Simulation summary

DFT (PBEsol) predicts that Nb2VRe (P2/m, #10) has a cell volume of 62.02 Å³ and a number of atoms in the cell of 4.

r2SCAN meta-GGA gives elemental iron (Fm-3m, #225) (remark: doubtful) a cell volume (4 atoms) of 40.26 Å³ and a volume per atom of 10.06 Å³.

DFT (PBE) gives SrMg (Pm-3m) a cell volume (Z = 1) of 73.26 Å³.

AM05 gives SrH2CaO2BrCl (Cm, #8) a cell volume (Z = 2) of 298.7 Å³ and a volume per atom of 18.67 Å³.

HSE06+D3(BJ) predicts that Sn4Se5S (P2/m, #10) has a cell volume (10 atoms) of 240.7 Å³ and a volume per atom of 24.07 Å³.

r2SCAN+rVV10 predicts that Fr2NaNdBr6 (Fm-3m, #225) has a cell volume of 1488 Å³ and a number of formula units Z of 4.

HSE03 gives LaNiN2 (P4/mmm, #123) a cell volume (Z = 1) of 52.39 Å³.

r2SCAN meta-GGA predicts that VWIrPt (Pmmm, #47) has a cell volume of 57.68 Å³ and a number of atoms in the cell of 4.

DFT (PBEsol) gives TiCo3Al2 (P4/mmm) a cell volume (6 atoms) of 70.59 Å³.

HSE06 hybrid DFT predicts that GaPN2 (Pc, #7) has a cell volume (8 atoms) of 100.2 Å³ and a volume per atom of 12.53 Å³.

DFT (PBE) predicts that Ta4AlC5 (I4/m) has a cell volume (20 atoms) of 218.6 Å³.

DFT (PBEsol) gives TiTaB3 (Cmcm) a cell volume of 189.9 Å³ and a number of formula units Z of 4.

DFT (PBE) gives hcp rhenium a cell volume of 29.90 Å³ and a number of atoms in the cell of 2.

vdW-DF3-opt2 gives Ag3VO4 (C2/c) a cell volume of 460.8 Å³ and a number of formula units Z of 4.

r2SCAN meta-GGA predicts that TlMgYCl6 (P312) has a cell volume (Z = 1) of 273.6 Å³.

DFT (PBEsol) gives Mg8RhAu3 (C2/m, #12) a cell volume (24 atoms) of 430.7 Å³.